U$_4$LuO$_4$S$_5$ in I4/mmm, tetragonal by r2SCAN meta-GGA => stiffness coefficient c$_{11}$ 191 GPa, stiffness coefficient c$_{12}$ 72.7 GPa, stiffness coefficient c$_{13}$ 65.3 GPa, stiffness coefficient c$_{33}$ 156 GPa, stiffness coefficient c$_{44}$ 49.2 GPa, stiffness coefficient c$_{66}$ 84.9 GPa
AgInGeTe4 in I-4 by r2SCAN+rVV10 => stiffness coefficient c$_{11}$ 47.3 GPa, stiffness coefficient c$_{12}$ 26.4 GPa, stiffness coefficient c$_{13}$ 25.3 GPa, stiffness coefficient c$_{33}$ 45.0 GPa, stiffness coefficient c$_{44}$ 22.1 GPa, stiffness coefficient c$_{66}$ 26.8 GPa
CuCoLa$_2$C in P4/mmm, tetragonal by r2SCAN meta-GGA => stiffness coefficient c$_{11}$ 167 GPa, stiffness coefficient c$_{12}$ 46.2 GPa, stiffness coefficient c$_{13}$ 22.4 GPa, stiffness coefficient c$_{33}$ 254 GPa, stiffness coefficient c$_{44}$ 19.9 GPa, stiffness coefficient c$_{66}$ 27.3 GPa
Nb$_3$TeCl$_7$ in P$\bar{3}$m1, trigonal by r2SCAN+rVV10 => stiffness coefficient c$_{11}$ 103 GPa, stiffness coefficient c$_{12}$ 29.1 GPa, stiffness coefficient c$_{13}$ 8.0 GPa, stiffness coefficient c$_{33}$ 31.8 GPa, stiffness coefficient c$_{44}$ 6.3 GPa, stiffness coefficient c$_{14}$ 0.7 GPa
LaCN$_2$F in P2$_1$/m, monoclinic by r2SCAN meta-GGA => stiffness coefficient c$_{11}$ 176 GPa, stiffness coefficient c$_{12}$ 80.2 GPa, stiffness coefficient c$_{13}$ 70.8 GPa, stiffness coefficient c$_{22}$ 154 GPa, stiffness coefficient c$_{23}$ 66.1 GPa, stiffness coefficient c$_{33}$ 134 GPa
CoEr2BaO5 in Immm by r2SCAN+U => stiffness coefficient c$_{44}$ 52.1 GPa, stiffness coefficient c$_{55}$ 102 GPa, stiffness coefficient c$_{66}$ 46.0 GPa
Mo$_3$ScZnO$_8$ in Cc, monoclinic by r2SCAN+U => stiffness coefficient c$_{11}$ 219 GPa, stiffness coefficient c$_{12}$ 114 GPa, stiffness coefficient c$_{13}$ 118 GPa, stiffness coefficient c$_{22}$ 221 GPa, stiffness coefficient c$_{23}$ 118 GPa, stiffness coefficient c$_{33}$ 199 GPa
La$_6$As$_3$TeSe$_2$ in C2/m, monoclinic by r2SCAN+rVV10 => stiffness coefficient c$_{11}$ 159 GPa, stiffness coefficient c$_{12}$ 23.1 GPa, stiffness coefficient c$_{13}$ 28.3 GPa, stiffness coefficient c$_{22}$ 122 GPa, stiffness coefficient c$_{23}$ 68.2 GPa, stiffness coefficient c$_{33}$ 115 GPa